Calculated properties

crystal, symmetry, theory, remark, formation energy [eV per atom], experiment
SnHgS2, P3m1, MACE-MPA-0 (machine-learned potential), doubtful: it relaxed to a cell whose proportions differ from the given one's by over 8%, -0.27, -
cubic Mg₂Cu₆C, Fm-3m, r2SCAN meta-GGA, -, 0.17, -
tetragonal Ba₂SrPt₂, P4/mbm, r2SCAN meta-GGA, -, -0.74, -
tetragonal LiTi₄O₅, I4/m, r2SCAN meta-GGA, -, -2.73, -
monoclinic NaLi₂N₉, C2/m, r2SCAN meta-GGA, doubtful: two programs disagree under PBEsol, -0.14, -
Y5Mg8Cu5, Pmma, r2SCAN meta-GGA, -, -0.18, -
cubic Pb₂HfNbO₆, Fm-3m, MS1, doubtful: it includes the strain energy of another functional's geometry, -2.27, -
hexagonal Ta₃RuN₄, P-6m2, r2SCAN meta-GGA, -, -0.74, -
B1 titanium(II) oxide, -, DFT (PBEsol), -, -2.43, "formation enthalpy -519.7 kJ/mol, or -2.693 eV/atom (cubic, 298 K)"
monoclinic Ca₃Ag₂Ge₄, C2/m, r2SCAN meta-GGA, -, -0.50, -
tetragonal Fe₄Al₃, I4/mmm, r2SCAN meta-GGA, -, -0.20, -
tetragonal Li₃InAl₂Te₆, I-4, SCAN, doubtful: it includes the strain energy of another functional's geometry, -0.78, -
Sc4NbRu5, P4/mmm, r2SCAN meta-GGA, -, -0.59, -
tetragonal Mg₂ZnCdSe₄, I-4, PBEsol+D3(BJ), doubtful: it includes the strain energy of another functional's geometry, -0.84, -
tetragonal V₂Mn₄GeSi, P4/mmm, r2SCAN meta-GGA, -, -0.30, -
LiMnUS4, Imma, r2SCAN meta-GGA, -, -1.44, -